Computed values

Compound	Symmetry	Theory	Remark	Result
Ba2TiVO6	I4mm, tetragonal	r2SCAN meta-GGA	-	unit cell volume 256.0 Å³; number of formula units Z 2
TaNbNi	Fmmm, orthorhombic	r2SCAN meta-GGA	-	unit cell volume (24 atoms) 372.5 Å³
SnZnS2	R3m, rhombohedral	DFT-LDA	-	unit cell volume (hexagonal axes, 12 atoms) 271.8 Å³
CaPt2Ge	Cmcm, orthorhombic	r2SCAN meta-GGA	-	unit cell volume 290.7 Å³; number of atoms in the cell 16
Hf3CBi	Cmcm, orthorhombic	r2SCAN meta-GGA	-	unit cell volume (20 atoms) 375.2 Å³
EuNdNi12P7	P-6, hexagonal	PBE+U	-	unit cell volume 267.3 Å³; number of atoms in the cell 21
NeIn	P-3m1, trigonal	rev-vdW-DF2	-	unit cell volume 164.0 Å³; number of atoms in the cell 6; volume per atom 27.33 Å³
Au8Sn	I4/mmm, tetragonal	r2SCAN meta-GGA	-	unit cell volume 326.3 Å³; number of formula units Z 2
CoP3 skutterudite	-	LAK	-	unit cell volume 470.4 Å³; number of atoms in the cell 32; volume per atom 14.70 Å³
HfSc5FeSb2	Amm2, orthorhombic	SCAN	-	unit cell volume (Z = 2) 382.8 Å³
UCoSb2	P4/nmm	PET-OMat-S (machine-learned potential)	not the ground state	unit cell volume 170.9 Å³; number of formula units Z 2
Sb2Se3	P-3m1	HSE06+D3	-	unit cell volume 138.3 Å³; number of formula units Z 1